Computed values

r2SCAN+D3(BJ)-ATM predicts that CuGaC4P3N [R3m] has a ΔH_f of 0.87 eV per atom.

r2SCAN meta-GGA predicts that Sc2Pt2Ge3 [Cmcm] has a ΔH_f of -0.83 eV per atom.

DFT (PBEsol) gives WMo4Ni [P3m1] a ΔH_f of 0.37 eV per atom.

r2SCAN meta-GGA predicts that Sr2Au6Si3 [P-62m] has a ΔH_f of -0.52 eV per atom.

r2SCAN meta-GGA gives Ba2Zn4Ga3Ge [P-4m2] a ΔH_f of -0.37 eV per atom.

PBEsol+D3(BJ) predicts that AgBGeSe4 [I-4] has a ΔH_f of -0.12 eV per atom.

PET-OMat-S (machine-learned potential) predicts that Co2Fe [C2/c] has a ΔH_f of 0.03 eV per atom.

r2SCAN meta-GGA gives HfPtZn [P-62m] a ΔH_f of -0.88 eV per atom.

r2SCAN meta-GGA predicts that Ag2Pt5Cu [I4/mmm] has a ΔH_f of -0.02 eV per atom.

r2SCAN+D4 predicts that C3Br5AuClN [P21/m] (remark: doubtful: it includes the strain energy of another functional's geometry) has a ΔH_f of 0.06 eV per atom.

rev-vdW-DF2 gives SnSi9 [R3m] (remark: doubtful: it includes the strain energy of another functional's geometry) a ΔH_f of 0.07 eV per atom.

r2SCAN meta-GGA predicts that DyMg3 [Fm-3m] has a ΔH_f of -0.10 eV per atom.

revTPSS predicts that Bi5GeS4 [I4/m] has a ΔH_f of -0.12 eV per atom.

OFR2 gives TaMn2AlB4 [Pmmm] (remark: doubtful: it includes the strain energy of another functional's geometry) a ΔH_f of -0.50 eV per atom.

r2SCAN meta-GGA predicts that MnFeCo2Pb2 [Pmc21] (remark: doubtful: it includes the strain energy of another functional's geometry) has a ΔH_f of 0.38 eV per atom.

AM05 gives TiRh2Al3 [P4/mmm] a ΔH_f of -0.85 eV per atom.

r2SCAN meta-GGA gives a disordered solid solution of Rh1.5Al2.5C3 [R-3m] (remark: The cell didn't keep the structure that is given, since its atoms moved up to 0.9 Å from their sites, so its values are those of a distorted form) a ΔH_f of 0.24 eV per atom.

MACE-MPA-0 (machine-learned potential) gives ordered YTiSi0.5Ge0.5 [Imma] a ΔH_f of -0.70 eV per atom.

r2SCAN+rVV10 gives RbMgP [P4/nmm] a ΔH_f of -0.80 eV per atom.

DFT (PBEsol) gives Cu2CdGeS3Se [Cm] a ΔH_f of -0.41 eV per atom.

r2SCAN+rVV10 predicts that ScHg2Sn [Cmcm] has a ΔH_f of -0.30 eV per atom.

r2SCAN meta-GGA gives Np(BF4)3 [P63/m] a ΔH_f of -3.35 eV per atom.

optPBE-vdW predicts that Cu2ZnTiS2Se2 [Aem2] (remark: doubtful: it includes the strain energy of another functional's geometry) has a ΔH_f of -0.67 eV per atom.

HSE06 hybrid DFT gives pyrochlore La2Hf2O7 [Fd-3m] a ΔH_f of -3.69 eV per atom.

r2SCAN+U predicts that Dy2MnPdO6 [P21/c] has a ΔH_f of -2.67 eV per atom.

HSE06 hybrid DFT predicts that Ta6SeS [Pm-3] has a ΔH_f of 0.00 eV per atom.

r2SCAN meta-GGA predicts that Sr2MgGa2As4 [C2/m] has a ΔH_f of -0.84 eV per atom.

HSE06 hybrid DFT predicts that Mg2YAg [F-43m] (remark: doubtful: it includes the strain energy of another functional's geometry) has a ΔH_f of -0.20 eV per atom.

RPA@r2SCAN gives FeAsP [P2/m] a ΔH_f of -0.33 eV per atom.

r2SCAN meta-GGA predicts that Ti6ZnSn [P4/mmm] has a ΔH_f of -0.21 eV per atom.

r2SCAN meta-GGA gives Ru5IrGa6 [Immm] a ΔH_f of -0.37 eV per atom.

r2SCAN meta-GGA predicts that BaSrPuN3 [C2/c] has a ΔH_f of -1.03 eV per atom.